DFT results

the RPA on formation and cohesion (on PBEsol's orbitals) predicts that Li2ZnGeO4 in #31 has a cohesive energy by the RPA of 4.23 eV per atom and a formation energy by the RPA of -2.07 eV per atom.